La2NiRh (Amm2); DFT-r2SCAN; plasma frequency ωp: 4.33 eV; RMS Fermi velocity: 5.41 ×10⁵ m/s; ρ0λ product: 14.6 ×10⁻¹⁶ Ω m²; lowest plasma frequency ωp: 3.56 eV; maximum plasma energy ħω_p: 4.75 eV; figure of merit ρλ along the optimal transport axis: 12.1 ×10⁻¹⁶ Ω m²
BaPd2Si2 (C2/m); DFT-r2SCAN; plasma frequency ωp: 3.63 eV; RMS Fermi velocity: 6.07 ×10⁵ m/s; ρ0λ product: 23.4 ×10⁻¹⁶ Ω m²; lowest plasma frequency ωp: 3.50 eV; maximum plasma energy ħω_p: 3.87 eV; figure of merit ρλ along the optimal transport axis: 21.5 ×10⁻¹⁶ Ω m²
AlNiPd (P4/nmm); DFT-r2SCAN; plasma frequency ωp: 5.08 eV; RMS Fermi velocity: 5.36 ×10⁵ m/s; ρ0λ product: 10.7 ×10⁻¹⁶ Ω m²; lowest plasma frequency ωp: 4.73 eV; maximum plasma energy ħω_p: 5.24 eV; figure of merit ρλ along the optimal transport axis: 10.2 ×10⁻¹⁶ Ω m²
HfTa2Mo (Immm); DFT-r2SCAN; plasma frequency ωp: 5.67 eV; RMS Fermi velocity: 4.91 ×10⁵ m/s; ρ0λ product: 7.79 ×10⁻¹⁶ Ω m²; lowest plasma frequency ωp: 4.78 eV; maximum plasma energy ħω_p: 6.80 eV; figure of merit ρλ along the optimal transport axis: 5.28 ×10⁻¹⁶ Ω m²